Simulation summary

We ran r²SCAN on Rh5Mg2SiB2 (P4/mbm) and found that its field gradient Vzz (B) is 0.11 ×10²¹ V/m², its field gradient's asymmetry (B) is 0.70, its quadrupole coupling size (B) is 0.110 MHz and its highest NQR line (B) is 0.059 MHz.
We ran r²SCAN+rVV10 on InMgAg2Te4 (I-4) and found that its resistivity times mean free path along worst axis is 31.6 ×10⁻¹⁶ Ω m².
We ran r²SCAN on diffusion of zirconium-site lanthanum via zirconium vacancies in monoclinic zirconium(IV) oxide (P2_1/c) (-5 charge state) and found that its migration barrier (along [0 0 1]) is 2.77 eV, its top of the highest hop in which the guest moves is 2.70 eV, its upper bound on the migration barrier (within the (1 0 0) plane) is 3.43 eV and its upper bound on the migration barrier (in all three dimensions) is 4.28 eV.
When LaCsP4O12 (P2_1) is calculated with r²SCAN, the cohesive energy is 5.55 eV per atom.
We ran r²SCAN+rVV10 on CaRb2GeI6 (Fm-3m) and found that its mean Bader basin volume (Rb) is 35.2 Å³, its mean Bader basin volume (Ca) is 14.0 Å³, its mean Bader basin volume (Ge) is 18.1 Å³ and its mean Bader basin volume (I) is 54.2 Å³.
We ran r²SCAN on In5Rh6Cr (Cmmm) and found that its log moment slope with log volume is 0.50 and its hydrostatic bulk modulus is 172 GPa.
We ran r²SCAN+rVV10 on RbGeNbS5 (P-1) and found that its distance to the next valence band is 0.01 eV.
We ran r²SCAN on the (100) surface plane of Y3CBi (P4/mbm) (t_film = 10.3 Å) and found that its density of states within about 0.2 eV of the Fermi level is 0.756 states/eV per atom.
When HfZnIn2 (P4/mmm) is calculated with r²SCAN, the computed band gap is 0.00 eV.
When ZrCs2Br5I (I4mm) is calculated with G0W0+BSE, the binding energy of the lowest direct exciton is 1.439 eV, the energy of the lowest bright exciton is 3.299 eV and the refractive index at 589 nm with excitons is 1.904.
We ran r²SCAN+U on CrK2H2F8 (P2_1/c) and found that its rms displacement along one axis at 298 K (K) is 0.148 Å, its rms displacement along one axis at 298 K (Cr) is 0.119 Å, its rms displacement along one axis at 298 K (H) is 0.192 Å and its rms displacement along one axis at 298 K (F) is 0.166 Å.
When C9H11FN2O3 (P-1) is calculated with r²SCAN+rVV10 shifted to the HSE06 gap, the refractive index at long wavelengths is 1.71, the electronic permittivity is 2.91, the refractive index at 589 nm is 1.74, the birefringence at long wavelengths is 0.372, the birefringence at 589 nm is 0.433 and the Abbe number is 23.
We ran HSE on SnHgAg2Te2Se2 (C2) and found that its computed least direct gap is 0.45 eV and its computed band gap with spin-orbit coupling is 0.28 eV.
We ran r²SCAN on GaY2CaO (P4/mmm) and found that its states at the Fermi level per eV per atom of its element (Ca 3d) is 0.31, its states at the Fermi level per eV per atom of its element (Y 4d) is 0.73, its states at the Fermi level per eV per atom of its element (Ga 4s) is 0.001, its states at the Fermi level per eV per atom of its element (Ga 4p) is 0.016 and its states at the Fermi level per eV per atom of its element (O 2p) is 0.020.
When Nb2OTe4Cl10 (P-1) is calculated with HSE, the computed least direct gap is 1.62 eV, the computed band gap with spin-orbit coupling is 1.52 eV and the computed least direct gap with spin-orbit coupling is 1.67 eV.
When Zn2PtCa8 (C2/m) is calculated with r²SCAN, the interband ε2 (3 eV) is 4.5 and the interband ε2 (5 eV) is 3.2.
When YMg3Pt2 (C2/m) is calculated with r²SCAN, the states at the Fermi level is 0.44 per eV per atom.
We ran r²SCAN on zincite (zinc monoxide) and found that its band edge's slope at 300 K (conduction edge at a fixed lattice) is -0.18 meV/K, its band edge's zero point shift (conduction edge at a fixed lattice) is -77 meV and its band edge's shift at 300 K (conduction edge at a fixed lattice) is -109 meV.
We ran r²SCAN + SOC on Bi4Te3Se3 (Cm) (remark: The undoped crystal's own electrons and holes change the coefficient by 10 μV/K or more up to 10¹⁸ per cm³ at 300 K, up to 10¹⁹ at 600 K and up to 10²⁰ at 900 K, and the second set's often at heavier doping and lower temperature too. Those values, of which some even have their sign reversed, hang on the gap, and on giving electrons and holes the same relaxation time. r2SCAN usually makes a gap too narrow. HSE06 gives these bands a gap of 0.21 eV) and found that its undoped conductivity over relaxation time (third, 300 K) is 0.017 ×10¹⁸ per Ω m s, its undoped conductivity over relaxation time (third, 600 K) is 0.30 ×10¹⁸ per Ω m s and its undoped conductivity over relaxation time (third, 900 K) is 0.95 ×10¹⁸ per Ω m s.
When TaTiRa2O6 (I4/mmm) is calculated with r²SCAN+U, the nearest neighbours (Ta–O) is 2.00 Å, the nearest neighbours (Ti–O) is 2.01 Å and the nearest neighbours (Ra–O) is 2.91 Å.
We ran RS-DDH on InGaAl2N4 (R-3m) (+1% biaxial strain in the (0001) plane) and found that its computed smallest direct gap is 3.683 eV.
We ran r²SCAN on Ti2RhPd2 (Cmcm) (remark: elastically unstable) and found that its elastic constant (C44) is -11.4 GPa, its elastic constant (C55) is 55.4 GPa and its elastic constant (C66) is 54.0 GPa.
When ZnAg3Ca (I4mm) is calculated with r²SCAN, the formation energy is -0.16 eV/atom.
We ran r²SCAN with HSE06 band edges on the point defect Mg(i) in Pt2PdMgO6 (Cmmm) (chemical potentials set by the host's decomposition products) (remark: further charges may be stable) and found that its formation energy with Fermi level at valence band top (charge +2) is 2.20 eV.
When RhFe3Zr2 (P6_3/mmc) is calculated with r²SCAN, the interband ε2 (0.5 eV) is 58, the interband ε2 (0.75 eV) is 66, the interband ε2 (1 eV) is 56, the interband ε2 (1.25 eV) is 53, the interband ε2 (1.5 eV) is 45 and the interband ε2 (2 eV) is 29.
We ran r²SCAN on the point defect Sc(Ti) (site 1 of 3) in Sn2Ti5 (C2/m) (1 of 20 replaced) and found that its lattice constant a is 9.782 Å, its lattice constant b is 3.831 Å, its lattice constant c is 6.881 Å, its mean distance from the doped site to its 12 nearest neighbours is 2.991 Å and its change in volume per atom is 1.172 %.
We ran r²SCAN on Sc2Pd3Zn2 (C2/m) and found that its width of hyperbolic range is 0.00 eV and its mean interband ε2 from 800 to 2500 nm is 34.
We ran r²SCAN on Sn3RhRu2Mg3 (P-62m) and found that its quadrupole coupling size (Ru) is 58.9 MHz, its highest NQR line (Ru) is 17.7 MHz, its field gradient Vzz (Rh) is 7.35 ×10²¹ V/m², its field gradient's asymmetry (Rh) is 0.00, its field gradient Vzz (Sn) is 11.2 ×10²¹ V/m² and its field gradient's asymmetry (Sn) is 0.15.
When Rb2H4TeO6 (C2/c) is calculated with r²SCAN+rVV10, the mean electron effective mass is 0.56 m_e.
We ran HSE on Fe2EuBr8 (C2/m) and found that its computed band gap is 1.25 eV.
When Sn3Pt2PdY2La (Amm2) is calculated with r²SCAN (remark: metallic, and in good metals electrons carry most of the heat), the bulk over shear modulus is 2.12, the longitudinal sound speed is 4.24 km/s, the transverse sound speed is 2.28 km/s, the mean sound speed is 2.55 km/s, the Debye temperature is 269 K and the minimum lattice thermal conductivity is 0.62 W/(m K).
When mobile holes (h⁺) in SrB4O6F2 (P-1) is calculated with HSE06 + SOC (remark: The holes are so heavy that they may hop rather than move in bands, which the calculation assumes), the Seebeck coefficient at 900 K (doping 1e+18 per cm³) is 854 μV/K, the Seebeck coefficient at 900 K (doping 1e+19 per cm³) is 656 μV/K, the Seebeck coefficient at 900 K (doping 1e+20 per cm³) is 457 μV/K and the Seebeck coefficient at 900 K (doping 1e+21 per cm³) is 256 μV/K.